| Crystal | Symmetry | Functional | Result |
|---|---|---|---|
| Zn$_{6}$TeS$_{2}$Se$_{3}$ | #5 | Stillinger-Weber (force field) | volume of the unit cell 547.8 Å³; number of atoms in the cell 24 |
| Co$_{2}$ZnGa$_{4}$Ge | #6 | rev-vdW-DF2 | unit cell volume (16 atoms) 248.5 Å³ |
| Sn$_{4}$SeS$_{5}$ | #6 | optPBE-vdW | unit-cell volume 249.7 Å³; number of atoms in the cell 10; volume per atom 24.97 Å³ |
| Sc$_{3}$Zr$_{4}$N$_{8}$ | #12 | DFT-r2SCAN | unit-cell volume (Z = 2) 374.4 Å³; volume per atom 12.48 Å³ |
| BaSrZn$_{2}$Si$_{2}$ | #164 | DFT-HSE06 | cell volume 153.5 Å³; number of formula units Z 1 |
| Ti$_{6}$In$_{2}$O | #164 | MACE-MPA-0 (machine-learned potential) | unit-cell volume 147.2 Å³; number of atoms in the cell 9 |
| TaRu$_{3}$ | #221 | DFT-HSE06 | unit cell volume (4 atoms) 57.18 Å³ |
| Pt$_{2}$Sb$_{3}$ | #194 | PET-OMAD-S (machine-learned potential) | volume of the unit cell (10 atoms) 223.2 Å³ |
| NbMo | C2/m | HSEsol | volume of the conventional unit cell (12 atoms) 194.0 Å³ |
| NaYIn$_{2}$Cl$_{6}$ | #146 | DFT (LDA) | unit cell volume (hexagonal axes) 796.8 Å³; number of formula units Z 3 |
| BaCdF4 | P4/mmm | DFT-PBEsol | unit cell volume (6 atoms) 95.77 Å³; volume per atom 15.96 Å³ |
| Cu$_{2}$MnO$_{4}$ | #70 | r2SCAN+U | conventional cell volume (56 atoms) 627.8 Å³; volume per atom 11.21 Å³ |
| InGeTe$_{3}$ | #148 | rev-vdW-DF2 | unit-cell volume (hexagonal axes, Z = 6) 956.1 Å³; volume per atom 31.87 Å³ |
| Pr$_{3}$Ga$_{3}$Ge$_{2}$O$_{10}$S$_{3}$ | #190 | LAK | unit cell volume 673.7 Å³; number of atoms in the cell 42 |
| InGaTe$_{2}$ | #123 | DFT-PBEsol | unit cell volume 108.2 Å³; number of atoms in the cell 4 |
| VF2 | P42/mnm | PW91 | cell volume 76.40 Å³; number of atoms in the cell 6 |